Crystal & Space group & Functional & Highest thickness-shear piezoelectric coupling K² [%] & max. e31,f (clamped film) [C/m²] & Maximum energy harvesting figure of merit [GPa] \\
\hline
Na5Gd4Si4O16F & I-4 & r²SCAN and HSE06 & 0.6 & 0.30 & 0.74 \\
ferroelectric rubidium dihydrogen orthophosphate & Fdd2 & r2SCAN meta-GGA & 0.5 & 0.11 & 0.31 \\
Ca2Ga2O5 & Ima2 & r2SCAN meta-GGA & 4.7 & 1.04 & 7.1 \\
Al$_2$CuAsSe$_2$ & I$\bar{4}$m2 & r2SCAN meta-GGA & 0.0 & 0.02 & 0 \\
CdBeSe2 & Cm & r2SCAN meta-GGA & 0.5 & 0.16 & 0.31 \\
GaPSe$_3$S & P1 & r²SCAN+rVV10 and r²SCAN & 0.5 & 0.15 & 0.27 \\
In$_5$As$_3$Se$_3$ & Pmm2 & r²SCAN+rVV10 and r²SCAN & 2.5 & 0.22 & 0.5 \\
huntite-type terbium aluminium borate & - & r2SCAN meta-GGA & 11.5 & 1.58 & 28.4 \\
Nb2O5 & P212121 & r2SCAN meta-GGA & 8.2 & 0.95 & 4.0 \\
TiAlFeO$_5$ & Cmc2$_1$ & r²SCAN+U and HSE06 & 0.7 & 0.31 & 0.67 \\
Y$_4$SrBaO$_8$ & Pmc2$_1$ & r2SCAN meta-GGA & 0.3 & 0.29 & 0.44 \\
V$_3$NbO$_8$ & Cm & r²SCAN+U and HSE06 & 3.1 & 0.50 & 2.0 \\
Cd$_5$OS$_4$ & I$\bar{4}$m2 & r2SCAN meta-GGA & 8.7 & 0.52 & 3.0 \\
Ba$_2$S$_3$ & I4$_1$md & r²SCAN+rVV10 and r²SCAN & 21.3 & 0.95 & 7.2 \\
AlInCu$_2$Se$_3$S & P1 & r2SCAN meta-GGA & 0.7 & 0.16 & 0.3 \\
Bi3AlS6 & Cmc21 & r²SCAN+rVV10 and r²SCAN & 12.8 & 2.04 & 6.9 \\
BaSbAsO$_6$ & P312 & r2SCAN meta-GGA & 1.2 & 0.38 & 1.5 \\
BiMg2FeO6 & R3 & r²SCAN+U and HSE06 & 2.1 & 0.53 & 2.1 \\
Li$_2$BaSiO$_4$ (barium lithium orthosilicate) & P6$_3$cm & r2SCAN meta-GGA & 5.4 & 0.68 & 4.9 \\
MnNiTeO$_6$ & P4$_2$nm & r²SCAN+U and HSE06 & 0.0 & 0.15 & 0.19 \\
VCu$_3$Te$_3$S & R3m & r2SCAN meta-GGA & 1.1 & 0.19 & 0.41 \\